With r2SCAN, we obtain for orthorhombic Y2RhIrZn intermetallic [No. 44] a magnitude of C_Q(Zn) of 30.6 MHz and a highest NQR transition frequency for Zn of 8.87 MHz.
Calculations on trigonal SrPt2ZnGa2 intermetallic [No. 164] with r2SCAN yield a magnitude of C_Q(Zn) of 8.89 MHz, a highest NQR transition frequency for Zn of 2.67 MHz, an electric field gradient V_zz at Ga of 7.80 ×10²¹ V/m², a (V_xx − V_yy)/V_zz at the Ga site of 0.00, a magnitude of C_Q(Ga) of 32.3 MHz and a highest NQR transition frequency for Ga of 16.1 MHz.
Calculations on orthorhombic RbTlCu2Br4 (rubidium thallium copper bromide) [No. 23] with r²SCAN+rVV10 yield a magnitude of C_Q(Br) of 147 MHz and a highest NQR transition frequency for Br of 75.7 MHz.
Calculations on trigonal CaInIrO6 (calcium indium iridium oxide) [No. 163] with r2SCAN yield a magnitude of C_Q(In) of 116 MHz, a highest NQR transition frequency for In of 19.4 MHz, an electric field gradient V_zz at O of 5.46 ×10²¹ V/m², a (V_xx − V_yy)/V_zz at the O site of 0.52, a magnitude of C_Q(O) of 3.38 MHz and a highest NQR transition frequency for O of 0.968 MHz.
Calculations on rhombohedral Cs3(B12H12)I [No. 166] with r2SCAN yield a magnitude of C_Q(I) of 28.7 MHz and a highest NQR transition frequency for I of 8.62 MHz.
With r2SCAN, we obtain for orthorhombic SrIn5Ga2 intermetallic [No. 71] a magnitude of C_Q(Ga) of 16.2 MHz and a highest NQR transition frequency for Ga of 8.10 MHz.
Calculations on Na2Ga2TeSe3 [C2] with r²SCAN+rVV10 yield a magnitude of C_Q(Ga) of 14.2 MHz, a highest NQR transition frequency for Ga of 7.13 MHz, an electric field gradient V_zz at Te of -31.9 ×10²¹ V/m² and a (V_xx − V_yy)/V_zz at the Te site of 0.95.
With r²SCAN+rVV10, we obtain for tetragonal Sr4AlSb4 (strontium aluminum antimonide) [No. 137] a magnitude of C_Q(Al) of 0.959 MHz, a highest NQR transition frequency for Al of 0.288 MHz, an electric field gradient V_zz at Sb of 13.9 ×10²¹ V/m², a (V_xx − V_yy)/V_zz at the Sb site of 0.34, a magnitude of C_Q(Sb) of 183 MHz and a highest NQR transition frequency for Sb of 53.7 MHz.
Calculations on trigonal LaScNi2Ge2 (lanthanum scandium nickel germanide) [No. 164] with r2SCAN yield a magnitude of C_Q(Sc) of 9.74 MHz, a highest NQR transition frequency for Sc of 2.09 MHz, an electric field gradient V_zz at Ni of 3.97 ×10²¹ V/m², a (V_xx − V_yy)/V_zz at the Ni site of 0.00, a magnitude of C_Q(Ni) of 15.5 MHz and a highest NQR transition frequency for Ni of 7.77 MHz.
With r2SCAN, we obtain for orthorhombic BaAlSn intermetallic [No. 62] a magnitude of C_Q(Al) of 4.01 MHz, a highest NQR transition frequency for Al of 1.17 MHz, an electric field gradient V_zz at Sn of 9.77 ×10²¹ V/m² and a (V_xx − V_yy)/V_zz at the Sn site of 0.35.
With r2SCAN, we obtain for tetragonal Ti2VPd9 intermetallic [No. 123] a magnitude of C_Q(V) of 1.02 MHz and a highest NQR transition frequency for V of 0.219 MHz.
Calculations on tetragonal Cs4H2S [No. 122] with r²SCAN+rVV10 yield a magnitude of C_Q(H) of 0.0026 MHz, a highest NQR transition frequency for H of 0.0023 MHz, an electric field gradient V_zz at S of 0.58 ×10²¹ V/m², a (V_xx − V_yy)/V_zz at the S site of 0.00, a magnitude of C_Q(S) of 0.980 MHz and a highest NQR transition frequency for S of 0.490 MHz.
Calculations on orthorhombic Li2VBr2Cl2 [No. 65] with r²SCAN+U yield a magnitude of C_Q(V) of 0.387 MHz, a highest NQR transition frequency for V of 0.077 MHz, an electric field gradient V_zz at Br of -3.81 ×10²¹ V/m², a (V_xx − V_yy)/V_zz at the Br site of 0.24, a magnitude of C_Q(Br) of 28.4 MHz and a highest NQR transition frequency for Br of 14.4 MHz.
Calculations on monoclinic Zr4CoNiP2 (zirconium cobalt nickel phosphide) [No. 6] with r2SCAN yield a magnitude of C_Q(Ni) of 7.16 MHz and a highest NQR transition frequency for Ni of 3.81 MHz.
Calculations on monoclinic ScPd6Ga2 intermetallic [No. 12] with r2SCAN yield a magnitude of C_Q(Ga) of 6.32 MHz and a highest NQR transition frequency for Ga of 3.16 MHz.
With r²SCAN+rVV10, we obtain for RbNaTcBr6 [P-31c] a magnitude of C_Q(Na) of 0.793 MHz, a highest NQR transition frequency for Na of 0.396 MHz, an electric field gradient V_zz at Tc of -0.29 ×10²¹ V/m², a (V_xx − V_yy)/V_zz at the Tc site of 0.02, a magnitude of C_Q(Tc) of 0.897 MHz and a highest NQR transition frequency for Tc of 0.150 MHz.
Calculations on tetragonal ordered Cs0.5Rb0.5TlCl4 [No. 82] with r²SCAN+rVV10 yield a magnitude of C_Q(Rb) of 0.959 MHz and a highest NQR transition frequency for Rb of 0.479 MHz.
With r2SCAN, we obtain for trigonal TlRaIO6 [No. 149] a magnitude of C_Q(I) of 21.7 MHz, a highest NQR transition frequency for I of 6.52 MHz, an electric field gradient V_zz at O of 13.8 ×10²¹ V/m², a (V_xx − V_yy)/V_zz at the O site of 0.50, a magnitude of C_Q(O) of 8.56 MHz and a highest NQR transition frequency for O of 2.46 MHz.
With r²SCAN+rVV10, we obtain for Rb2MgZnBi2 [Ibam] a magnitude of C_Q(Mg) of 1.53 MHz, a highest NQR transition frequency for Mg of 0.457 MHz, an electric field gradient V_zz at Zn of 0.76 ×10²¹ V/m², a (V_xx − V_yy)/V_zz at the Zn site of 0.12, a magnitude of C_Q(Zn) of 2.25 MHz and a highest NQR transition frequency for Zn of 0.672 MHz.
Calculations on monoclinic Cs2HfI4Br2 [No. 12] with r²SCAN+rVV10 yield a magnitude of C_Q(Hf) of 1077 MHz, a highest NQR transition frequency for Hf of 231 MHz, an electric field gradient V_zz at I of 25.3 ×10²¹ V/m², a (V_xx − V_yy)/V_zz at the I site of 0.25, a magnitude of C_Q(I) of 422 MHz and a highest NQR transition frequency for I of 125 MHz.
Calculations on orthorhombic In2Sn4Bi intermetallic [No. 65] with r2SCAN yield a magnitude of C_Q(Bi) of 143 MHz and a highest NQR transition frequency for Bi of 23.9 MHz.
With r2SCAN, we obtain for orthorhombic ZrCuZnSn intermetallic [No. 47] a magnitude of C_Q(Cu) of 14.3 MHz, a highest NQR transition frequency for Cu of 7.28 MHz, an electric field gradient V_zz at Zn of 4.61 ×10²¹ V/m², a (V_xx − V_yy)/V_zz at the Zn site of 0.65, a magnitude of C_Q(Zn) of 13.6 MHz and a highest NQR transition frequency for Zn of 3.81 MHz.
With r²SCAN+U, we obtain for rhombohedral Na3Ni3IO8 [No. 166] a magnitude of C_Q(Ni) of 45.2 MHz, a highest NQR transition frequency for Ni of 22.6 MHz, an electric field gradient V_zz at I of 1.87 ×10²¹ V/m², a (V_xx − V_yy)/V_zz at the I site of 0.00, a magnitude of C_Q(I) of 31.1 MHz and a highest NQR transition frequency for I of 9.33 MHz.
Calculations on hexagonal RbMo3S3 (rubidium molybdenum sulfide) [No. 176] with r2SCAN yield a magnitude of C_Q(Mo) of 3.61 MHz, a highest NQR transition frequency for Mo of 0.991 MHz, an electric field gradient V_zz at S of -2.88 ×10²¹ V/m², a (V_xx − V_yy)/V_zz at the S site of 0.11, a magnitude of C_Q(S) of 4.84 MHz and a highest NQR transition frequency for S of 2.42 MHz.